Simulation summary

r²SCAN predicts that V₂WCr in Immm has a volume of the conventional unit cell of 107.0 Å³ and a number of formula units Z of 2.
SG4 gives InGaAsSb in Pmm2 a volume of the conventional unit cell of 225.9 Å³ and a number of formula units Z of 2.
r²SCAN gives K₆CoSe₄ in P6₃mc a volume of the conventional unit cell (Z = 2) of 705.5 Å³.
r²SCAN predicts that LiAg₂VS₄ in Pmn2₁ has a volume of the conventional unit cell of 345.6 Å³, a number of atoms in the cell of 16 and a volume per atom of 21.60 Å³.